Calculated properties

P2 Pd3 S8 (space group P-3m1, #164) by HSE06 hybrid DFT → total magnetic moment per atom 0.00 μ_B/atom
Rb3Mo2NBr6 (space group I4/mmm) by r2SCAN+U+rVV10 (remark: the magnetic order is undecided) → total magnetic moment per atom 0.50 μ_B/atom
Pa3 Ru3 Th4 (space group P63mc, #186) by r2SCAN meta-GGA → total magnetic moment per atom 0.00 μ_B/atom
As1 Tl2 (space group P-62m, #189) by GGA-PBEsol → total magnetic moment per atom 0.00 μ_B/atom